Computed values

r2SCAN gives magnesium titanium oxide (MgTi₂O₅) [Cmcm] a bulk/shear modulus ratio of 2.61, a longitudinal sound velocity vL of 6.97 km/s, a transverse elastic wave velocity vt of 3.51 km/s, an average sound velocity of 3.94 km/s, a ΘD of 497 K and a theoretical minimum κL of 1.4 W/m-K.
r2SCAN+rVV10 predicts that RbTlAu2Se2 [Amm2] has a bulk/shear modulus ratio of 3.47, a longitudinal sound velocity vL of 1.84 km/s, a transverse elastic wave velocity vt of 0.84 km/s, an average sound velocity of 0.95 km/s, a ΘD of 91 K and a theoretical minimum κL of 0.20 W/m-K.